Simulation summary

Formula & Method & Unit cell volume [Å³] & Number of atoms in the cell \\
\hline
A15 AlNb₃ & PET-MAD-S 1.6 (machine-learned potential) & 140.1 & 8 \\